Calculated properties

compound & space group & method & average nearest-neighbor distance at the 4-coordinate Sn site [Å] \\
\hline
ordered Ge0.75Sn0.25 & C2/m & r2SCAN & 2.638 \\